Computed values

| Crystal | Space group | System | Theory | Remark | Result |
|---|---|---|---|---|---|
| Ba₃Ir₂H₁₂ | #164 | p-type transport | HSE06 + spin-orbit coupling | The holes are so heavy that they may hop rather than move in bands, which the calculation assumes | thermoelectric power (TEP) at 600 K with doping of 1e+18 per cubic centimetre 837 μV/K; thermoelectric power (TEP) at 600 K with doping of 1e+19 per cubic centimetre 638 μV/K; thermoelectric power (TEP) at 600 K with doping of 1e+20 per cubic centimetre 440 μV/K; thermoelectric power (TEP) at 600 K with doping of 1e+21 per cubic centimetre 239 μV/K |
| DyCuW₂O₈ | #2 | electron carriers | HSE06 | - | thermoelectric power (TEP) at 600 K with doping of 1e+18 per cubic centimetre -692 μV/K; thermoelectric power (TEP) at 600 K with doping of 1e+19 per cubic centimetre -494 μV/K; thermoelectric power (TEP) at 600 K with doping of 1e+20 per cubic centimetre -298 μV/K; thermoelectric power (TEP) at 600 K with doping of 1e+21 per cubic centimetre -120 μV/K |
| Rb2TiSi3O9 | P63/m | electrons | r2SCAN + spin-orbit coupling | The electrons are so heavy that they may hop rather than move in bands, which the calculation assumes | thermoelectric power (TEP) at 600 K with doping of 1e+18 per cubic centimetre -848 μV/K; thermoelectric power (TEP) at 600 K with doping of 1e+19 per cubic centimetre -650 μV/K; thermoelectric power (TEP) at 600 K with doping of 1e+20 per cubic centimetre -451 μV/K; thermoelectric power (TEP) at 600 K with doping of 1e+21 per cubic centimetre -250 μV/K |
| sodium carbodiimide | #12 | electron carriers | r2SCAN + spin-orbit coupling | - | thermoelectric power (TEP) at 600 K with doping of 1e+18 per cubic centimetre -537 μV/K; thermoelectric power (TEP) at 600 K with doping of 1e+19 per cubic centimetre -340 μV/K; thermoelectric power (TEP) at 600 K with doping of 1e+20 per cubic centimetre -157 μV/K; thermoelectric power (TEP) at 600 K with doping of 1e+21 per cubic centimetre -43 μV/K |
| Rh2O3(II)-type aluminum(III) oxide | - | p-type transport | HSE06 + spin-orbit coupling | - | thermoelectric power (TEP) at 600 K with doping of 1e+18 per cubic centimetre 787 μV/K; thermoelectric power (TEP) at 600 K with doping of 1e+19 per cubic centimetre 589 μV/K; thermoelectric power (TEP) at 600 K with doping of 1e+20 per cubic centimetre 394 μV/K; thermoelectric power (TEP) at 600 K with doping of 1e+21 per cubic centimetre 223 μV/K |
| hexagonal perovskite RbMgH3 | P63/mmc | holes | HSE06 + spin-orbit coupling | - | thermoelectric power (TEP) at 600 K with doping of 1e+18 per cubic centimetre 667 μV/K; thermoelectric power (TEP) at 600 K with doping of 1e+19 per cubic centimetre 469 μV/K; thermoelectric power (TEP) at 600 K with doping of 1e+20 per cubic centimetre 274 μV/K; thermoelectric power (TEP) at 600 K with doping of 1e+21 per cubic centimetre 103 μV/K |
| C₄H₆N₁₁NaO₂ | #15 | electron carriers | HSE06 + spin-orbit coupling | - | thermoelectric power (TEP) at 600 K with doping of 1e+18 per cubic centimetre -749 μV/K; thermoelectric power (TEP) at 600 K with doping of 1e+19 per cubic centimetre -550 μV/K; thermoelectric power (TEP) at 600 K with doping of 1e+20 per cubic centimetre -352 μV/K; thermoelectric power (TEP) at 600 K with doping of 1e+21 per cubic centimetre -152 μV/K |
| ErBi₂O₄Br | #123 | electron carriers | HSE06 | - | thermoelectric power (TEP) at 600 K with doping of 1e+18 per cubic centimetre -418 μV/K; thermoelectric power (TEP) at 600 K with doping of 1e+19 per cubic centimetre -226 μV/K; thermoelectric power (TEP) at 600 K with doping of 1e+20 per cubic centimetre -78 μV/K |
| Na2S4O6·2H2O | C2 | holes | HSE06 + spin-orbit coupling | - | thermoelectric power (TEP) at 600 K with doping of 1e+18 per cubic centimetre 742 μV/K; thermoelectric power (TEP) at 600 K with doping of 1e+19 per cubic centimetre 543 μV/K; thermoelectric power (TEP) at 600 K with doping of 1e+20 per cubic centimetre 344 μV/K; thermoelectric power (TEP) at 600 K with doping of 1e+21 per cubic centimetre 142 μV/K |
| Ru₂ZrSi | #225 | electron carriers | HSE06 + spin-orbit coupling | - | thermoelectric power (TEP) at 600 K with doping of 1e+18 per cubic centimetre -761 μV/K; thermoelectric power (TEP) at 600 K with doping of 1e+19 per cubic centimetre -565 μV/K; thermoelectric power (TEP) at 600 K with doping of 1e+20 per cubic centimetre -368 μV/K; thermoelectric power (TEP) at 600 K with doping of 1e+21 per cubic centimetre -175 μV/K |
| YNb₃S₆ | #193 | p-type transport | HSE06 + spin-orbit coupling | - | thermoelectric power (TEP) at 600 K with doping of 1e+18 per cubic centimetre 519 μV/K; thermoelectric power (TEP) at 600 K with doping of 1e+19 per cubic centimetre 325 μV/K; thermoelectric power (TEP) at 600 K with doping of 1e+20 per cubic centimetre 159 μV/K; thermoelectric power (TEP) at 600 K with doping of 1e+21 per cubic centimetre 72 μV/K |
| cotunnite-type plumbous bromide | #62 | electron carriers | r2SCAN + spin-orbit coupling | - | thermoelectric power (TEP) at 600 K with doping of 1e+18 per cubic centimetre -758 μV/K; thermoelectric power (TEP) at 600 K with doping of 1e+19 per cubic centimetre -559 μV/K; thermoelectric power (TEP) at 600 K with doping of 1e+20 per cubic centimetre -361 μV/K; thermoelectric power (TEP) at 600 K with doping of 1e+21 per cubic centimetre -164 μV/K |
| aluminium thiophosphate | #16 | p-type transport | r2SCAN + spin-orbit coupling | - | thermoelectric power (TEP) at 600 K with doping of 1e+18 per cubic centimetre 664 μV/K; thermoelectric power (TEP) at 600 K with doping of 1e+19 per cubic centimetre 466 μV/K; thermoelectric power (TEP) at 600 K with doping of 1e+20 per cubic centimetre 272 μV/K; thermoelectric power (TEP) at 600 K with doping of 1e+21 per cubic centimetre 103 μV/K |
| SrCa₃S₄ | #65 | electron carriers | HSE06 + spin-orbit coupling | - | thermoelectric power (TEP) at 600 K with doping of 1e+18 per cubic centimetre -587 μV/K; thermoelectric power (TEP) at 600 K with doping of 1e+19 per cubic centimetre -389 μV/K; thermoelectric power (TEP) at 600 K with doping of 1e+20 per cubic centimetre -200 μV/K; thermoelectric power (TEP) at 600 K with doping of 1e+21 per cubic centimetre -62 μV/K |